DFT results

Q: What does PBE0 give for a Fe substitutional on Ga in beta-Ga₂O₃?
A: The transition level above valence band (+1/0) is 1.02 eV and the transition level above valence band (0/-1) is 4.17 eV.
Experimentally, Ga2O3 (β, C2/m) has a defect level below the conduction band of 0.8 eV (single crystal, for Fe, acceptor, Fe on Ga site, E2 electron trap, approximate).

Task: estimate the DD-RSH-CAM result for interstitial K in KPO3 (space group P21/c) (remark: further charges may be stable).
Answer: transition level above valence band (+1/0) 8.84 eV and transition level below conduction band (+1/0) 1.54 eV

Task: estimate the r²SCAN+rVV10 with HSE06 band edges result for a C substitutional on O in AgVO₃·H₂O (space group Pnma, orthorhombic) (Wyck. 4c, x/a = 0.12, y/b = 0.25, z/c = 0.95).
Answer: transition level above valence band (+2/+1) 1.31 eV, transition level below conduction band (+2/+1) 2.02 eV, transition level above valence band (+1/0) 1.59 eV, transition level below conduction band (+1/0) 1.74 eV, transition level above valence band (0/-1) 1.90 eV and transition level below conduction band (0/-1) 1.44 eV

Task: estimate the HSE06 result for Se vacancy in Cu2MgSiSe3S (space group Cm) (site 2a at 0.64 0 0.23).
Answer: transition level above valence band (+2/0) 0.51 eV, transition level below conduction band (+2/0) 1.71 eV, transition level above valence band (0/-1) 1.78 eV, transition level below conduction band (0/-1) 0.44 eV, transition level above valence band (-1/-2) 1.97 eV and transition level below conduction band (-1/-2) 0.25 eV